First-principles data

Q: What does DFT (r2SCAN) give for the (11-2) m-Al13Co4 surface (space group C2/m) (spin polarization neglected)?
A: The surface energy is 1.52 J m-2.

Task: estimate the HISS result for the (100) surface of EuZn2Sn2 (space group P4/nmm) (4.5 Å film).
Answer: magnetic moment 1.44 μ_B/atom

Task: estimate the DFT (r2SCAN) result for B7Co72Fe10Ta11 metallic glass (remark: a learned potential made the glass).
Answer: density ρ 10.0 g cm⁻³

Q: What does DFT (r2SCAN) give for BaNiCuP2 (space group I-4m2)?
A: The volume is 18.8 Å³/atom.